First-principles data

At the r²SCAN+rVV10 level, intermetallic VMnNi$_{6}$ [P4/mmm, tetragonal] shows a ΔE vs. competing phases of 10 meV atom⁻¹, a cohesive energy E$_{c}$ of 4.94 eV per atom and a DOS at E$_{F}$ of 0.60 per eV per atom. At the DFT-PBE level, Br$_{3}$HK$_{4}$ [Pm$\bar{3}$m, cubic] (remark: doubtful: the cell and its end members may not have kept one structure) shows an energy of mixing ΔE$_{mix}$ (reference states: KBr and KH, both in space group Fm$\bar{3}$m) of 39.34 meV atom⁻¹. According to DFT-r2SCAN, FeMn3YB [P6/mmm] has a heat of formation of -0.09 eV per atom. According to DFT-r2SCAN, CN$_{2}$NbTi$_{2}$ [P3m1, trigonal] has a basal-plane resistivity due to electron-phonon scattering at room temperature of 33.18 uOhm cm, a c-axis electron-phonon resistivity at room temperature of 29.07 uOhm cm, an electron-phonon coupling constant λ of 0.931 and a 300 K electron mean free path of 2.888 nm. According to a learned potential, quasi-harmonic to first order, on a structure that the potential relaxed and DFT didn't, GdCo$_{4}$B$_{4}$ (gadolinium cobalt boride) [P4$_{2}$/nmc, tetragonal] has a direction-averaged linear CTE at room temperature (MLIP) of 6.9 ppm/°C, a linear thermal expansivity α averaged over 300–1000 K with a machine-learned force field of 8.3 ppm/°C, a Grüneisen parameter γ at room temperature (MLIP) of 1.36, a (∂P/∂T)_V at room temperature from a machine-learned interatomic potential of 4.53 MPa/K, a MLIP-predicted coefficient of thermal expansion α$_{a}$ at room temperature of 7.1 ppm/°C and a b-axis CTE at room temperature (ML potential) of 7.1 ppm/°C. At the r²SCAN+rVV10 level, PbO [Pnma] shows a magnetic moment per atom of 0.00 μB/atom. At the an independent-particle absorption spectrum (r²SCAN+rVV10, shifted to HSE06's gap) level, As$_{2}$K$_{5}$N$_{9}$O$_{4}$ [P1, triclinic] (gap: HSE06, wavelength: 589, thickness: 500) shows a computed offset of the absorption edge above E$_{g}$ of 0.07 eV, a spread in the absorption edge across light polarizations of 0.11 eV, an α at λ = 589 nm of 0.00 per μm, a theoretical maximum solar cell efficiency for a film 500 nm thick of 0.0 %, an index of refraction n for 589 nm light of 1.78 and a Δn at 589 nm of 0.541. At the DFT-r2SCAN level, BaPr$_{2}$Sc$_{2}$O$_{7}$ (barium praseodymium scandium oxide) [P4$_{2}$/mnm, tetragonal] (remark: 4f moments left out) shows a magnetic moment per atom of 0.00 μB/atom. According to WC, InGaSb$_{2}$ (indium gallium antimonide) [P3m1, trigonal] (3/3 superlattice) (remark: doubtful: it includes the strain energy of another functional's geometry) has a heat of formation of -0.07 eV per atom. According to DFT-r2SCAN, IrB$_{2}$ (iridium boride) [P6$_{3}$/mmc, hexagonal] has a ρ$_{calc}$ of 12.47 g/cc, a ΔE vs. competing phases of 110 meV atom⁻¹, a cohesive energy E$_{c}$ of 6.56 eV per atom and a DOS at E$_{F}$ of 0.36 per eV per atom. According to DFT-r2SCAN, NaLiFe$_{2}$S$_{4}$ (sodium lithium iron sulfide) [P2$_{1}$, monoclinic] has a maximum on-site magnetic moment of 3.44 μ_B, a saturation magnetisation μ_0M_s of 0.00 T and a FM stabilisation energy against the most favourable competing order of -494 meV per magnetic atom. According to G0W0 with the Bethe-Salpeter equation (from r²SCAN), SrO (strontium oxide) [Cm, monoclinic] (remark: estimated for the indirect exciton, with the direct one at 2.14 eV) has a computed G0W0+BSE optical gap of 2.00 eV. Experiment gives SrO (Fm-3m) a band gap of 5.77 eV. According to DFT-PBEsol, intermetallic LuAg$_{4}$In [F$\bar{4}$3m, cubic] has an electron-phonon resistivity at room temperature along the direction of highest conductivity of 35.21 uOhm cm, an electrical resistivity anisotropy ratio (max/min) of 1.00, a ρ$_{ph}$(77 K) from Ziman's resistivity formula of 7.86 uOhm cm, a temperature coefficient of the phonon-limited resistivity at room temperature of 0.34 % per K, an electron momentum relaxation time at room temperature (Drude model) of 25.7 fs and a DFT-PBEsol intraband plasma frequency of 2.33 eV. According to DFT-r2SCAN, intermetallic CaSn$_{2}$ [R$\bar{3}$m, rhombohedral] has a volume of 30.9 Å³ per atom. According to DFT (LDA), intermetallic Ti$_{2}$Cd [I4/mmm, tetragonal] (remark: doubtful) has an average band velocity magnitude at E$_{F}$ of 2.581 10⁵ m/s. At the r²SCAN+rVV10 level, Fe2CuLiSe4 [Pc] shows a maximum on-site magnetic moment of 3.44 μ_B, a saturation magnetisation μ_0M_s of 0.00 T and a FM stabilisation energy against the most favourable competing order of -434 meV per magnetic atom.